DFT results

mBEEF run on tetragonal Bi1 Cs2 P1 Sr2 [No. 99] finished: unit-cell volume = 271.4 Å³, number of formula units Z = 1